Calculated properties

r²SCAN+rVV10 run on Ag4Hf3S8 (space group P4_332) finished: heat of formation = -1.09 eV atom⁻¹
DFT (r2SCAN) run on KCdGe (space group P2_1/c) finished: heat of formation = -0.13 eV atom⁻¹
DFT (r2SCAN) run on Cu3ZnF7 (space group R3m) finished: heat of formation = -1.80 eV atom⁻¹
DFT (r2SCAN) run on Mg2Pb3SSe4 (space group R3m) finished: heat of formation = -0.84 eV atom⁻¹